Computed values

Within r2SCAN meta-GGA, Ca4HfNb3N8 (space group R-3m) is found to have a cell volume (hexagonal axes) of 590.4 Å³, a number of atoms in the cell of 48 and a volume per atom of 12.30 Å³.
Within optB88-vdW, W2PtPd3 (space group Pmm2) is found to have a cell volume (Z = 1) of 91.54 Å³.
Within TM, Ag3Te (space group Pm-3m) is found to have a cell volume of 76.57 Å³ and a number of atoms in the cell of 4.
Zr3SiN (space group Cmcm) was studied in r2SCAN meta-GGA, where its cell volume equals 332.2 Å³ and its number of formula units Z equals 4.
RbAlSe2 (space group I-42d) was studied in r2SCAN meta-GGA, where its cell volume (Z = 4) equals 483.0 Å³ and its volume per atom equals 30.19 Å³.
W2RuCo2Si4 (space group P3m1) was studied in r²SCAN+rVV10, where its cell volume equals 128.8 Å³, its number of formula units Z equals 1 and its volume per atom equals 14.31 Å³.
Within rev-vdW-DF2, MgHgZn2Te4 (space group I-4) is found to have a cell volume of 516.0 Å³ and a number of atoms in the cell of 16.
Within r2SCAN meta-GGA, V2MoCrN4 (space group P-6m2) is found to have a cell volume of 70.46 Å³, a number of atoms in the cell of 8 and a volume per atom of 8.807 Å³.
B2 TiCo (space group Pm-3m) was studied in r2SCAN meta-GGA, where its cell volume equals 26.68 Å³ and its number of atoms in the cell equals 2.
Sc2PtIn (space group P4/mmm) was studied in r2SCAN meta-GGA, where its cell volume (4 atoms) equals 80.72 Å³ and its volume per atom equals 20.18 Å³.
Sr4Te3S (space group Pm-3m) was studied in DFT (PBEsol), where its cell volume equals 272.3 Å³ and its number of formula units Z equals 1.
Within DFT (PBEsol), MnPtNi2 (space group Pmm2) is found to have a cell volume of 49.19 Å³ and a number of formula units Z of 1.
Within PET-MAD-S 1.6 (machine-learned potential), RhNbO4 (space group I41md) is found to have a cell volume (Z = 4) of 269.1 Å³.
ordered In0.2Ga0.4Al0.4N (space group Cm) was studied in r2SCAN meta-GGA, where its cell volume equals 234.5 Å³, its number of atoms in the cell equals 20 and its volume per atom equals 11.72 Å³.
Within r2SCAN meta-GGA, RuFeCoGa (space group P4/nmm) is found to have a cell volume of 98.97 Å³ and a number of formula units Z of 2.
Within r2SCAN meta-GGA, B1 ZrC is found to have a cell volume (8 atoms) of 104.6 Å³.
Rb2CoF6 (space group Fm-3m) was studied in DFT (PBEsol) (remark: doubtful), where its cell volume equals 597.0 Å³ and its number of atoms in the cell equals 36.
Within r2SCAN meta-GGA, Mg6ScZr5N12 (space group P2/m) is found to have a cell volume of 273.6 Å³ and a number of formula units Z of 1.
Within HSE06 hybrid DFT, ordered Mg0.25Cd0.5Zn0.25O (space group Imma) is found to have a cell volume (32 atoms) of 360.4 Å³.
ThRh3C (space group Pm-3m) was studied in r²SCAN+rVV10, where its cell volume equals 75.65 Å³ and its number of formula units Z equals 1.
Ti3Ta2Pt4Cu (space group P4mm) was studied in DFT (PBEsol), where its cell volume (10 atoms) equals 151.0 Å³.
ordered Hf0.25Zr0.75PtPd2 (space group I4/mmm) was studied in r2SCAN meta-GGA, where its cell volume equals 513.3 Å³, its number of atoms in the cell equals 32 and its volume per atom equals 16.04 Å³.
MgNa2SnSe4 (space group C2/m) was studied in DFT (PBEsol), where its cell volume equals 374.8 Å³ and its number of formula units Z equals 2.
Co2AlGe2 (space group C2/m) was studied in r2SCAN meta-GGA, where its cell volume (10 atoms) equals 132.1 Å³ and its volume per atom equals 13.21 Å³.